Computed values

compound & space group & functional & remark & result \\
\hline
Mn5O6 & C2/m, monoclinic & r2SCAN+U & - & net magnetic moment 5.00 μB per formula unit \\
Fe13Zn3 & Pm-3m, cubic & r²SCAN & - & net moment per formula unit 33.59 μB \\
BaTcO3 & P63mc, hexagonal & r²SCAN & - & magnetic moment per formula unit 0.00 μB \\
VNbO4 & Cmmm, orthorhombic & GGA-PBE & other calculations of this phase find no net moment & total spin moment 1.90 μB/formula unit \\
Fe3Ir & Pmmn, orthorhombic & r²SCAN & doubtful: it relaxed to a cell whose proportions differ from the given one's by over 8%; other calculations of this phase find no net moment & total magnetic moment 9.48 μB/formula unit \\
Ba2LaYPd4 & Pmm2, orthorhombic & r²SCAN & - & net magnetic moment 0.00 μB/formula unit \\
Na2PdI4 & P4/m, tetragonal & r2SCAN+rVV10 & - & net moment 0.00 μB per formula unit \\
tsumoite (bismuth monotelluride) & - & rev-vdW-DF2 & - & magnetic moment per formula unit 0.00 μB \\
EuRhAl4SiGe & I4/mmm, tetragonal & r²SCAN & another spin order may be lower & total magnetic moment per formula unit 6.86 μB \\
KNaMnH6 & P4/nmm & HSE & another spin order may be lower & magnetic moment per formula unit 3.00 μB \\
ErBi3O6 & R-3, rhombohedral & HSE & 4f moments left out & net moment 0.00 μB per formula unit \\
Rb2ScInSe4 & R-3m, rhombohedral & r²SCAN & - & magnetic moment 0.00 μB per formula unit \\
Pd3AgAu5 & P31m, trigonal & r²SCAN & - & total spin moment per formula unit 0.00 μB \\
VOClBr & Imm2, orthorhombic & vdW-DF-C09 & another spin order may be lower & magnetic moment per formula unit 1.0 μB \\
Pd3Al4Ge & R-3m, rhombohedral & r²SCAN & - & net magnetic moment per formula unit 0.00 μB \\
PdPo7O16 & P1, triclinic & r²SCAN & - & total spin moment per formula unit 0.00 μB \\
CsAm(SO4)2 & P-3 & r²SCAN & - & magnetic moment per formula unit 0.00 μB \\
AcAuTl & F-43m, cubic & r²SCAN & - & magnetic moment 0.00 μB/formula unit \\
V2WMo & F-43m & r²SCAN & - & magnetic moment 0.00 μB per formula unit \\
Y2VZnN & P4/mmm, tetragonal & r²SCAN & - & total spin moment per formula unit 2.2 μB \\
garnet-type Sr3Cr2Ge3O12 & - & r2SCAN+rVV10 & - & magnetic moment 0.00 μB/formula unit \\
Fe5Co4Pd & P4/mmm, tetragonal & LDA & another spin order may be lower & net magnetic moment per formula unit 20.65 μB \\
Sr5Sn2As6 & Pbam, orthorhombic & r²SCAN & - & total spin moment per formula unit 0.00 μB \\
Fe2AlSn & P6mm & r²SCAN & - & magnetic moment 0.00 μB per formula unit \\